Calculated properties

Compound	Symmetry	Method	Result
lithium radium fluoride LiRaF$_3$	P6$_3$/mmc	r²SCAN	density 7.11 g/cm^3; E$_{hull}$ (compound itself excluded from the hull) 6 meV atom⁻¹; E$_{coh}$ 4.87 eV/atom
thallium titanium fluoride Tl$_2$TiF$_6$	P$\bar{3}$m1	r²SCAN	density 6.53 g/cm^3; E$_{coh}$ 4.57 eV/atom
NdH2F	Fm-3m, No. 225	r²SCAN	density 6.56 g/cm^3
RuIr2B2	R3m	r²SCAN	density 15.08 g/cm^3; E$_{coh}$ 6.81 eV/atom; total density of states (TDOS) at E$_F$ 0.56 per eV per atom
LiAgF6	P-31c	r²SCAN+rVV10	density 3.87 g/cm^3; E$_{hull}$ (compound itself excluded from the hull) 28 meV atom⁻¹; E$_{coh}$ 2.71 eV/atom
Li2BaGe	Pmmn	r²SCAN	density 3.71 g/cm^3; E$_{hull}$ (compound itself excluded from the hull) -22 meV atom⁻¹; E$_{coh}$ 2.74 eV/atom; total density of states (TDOS) at E$_F$ 0.08 per eV per atom
Rb2VRh3As4	Cmme	GGA-PBEsol	density 6.19 g/cm^3; total density of states (TDOS) at E$_F$ 0.37 per eV per atom
LiCrO2	Pmmn	r²SCAN+U	density 4.32 g/cm^3; E$_{hull}$ (compound itself excluded from the hull) 44 meV atom⁻¹